Simulation summary

Ti2Si [P4/nmm]
functional: MS1
DOS near EF (about ±0.2 eV): 0.873 states/eV per atom
relative energy E_rel (reference: P-62m structure): 67.62 meV atom⁻¹